DFT results

formula & symmetry & case & method & net spin moment (charge -2) [μB] \\
\hline
monoclinic ZrO2 & P21/c & interstitial F next to interstitial F & hybrid DFT (HSE06) & 0 \\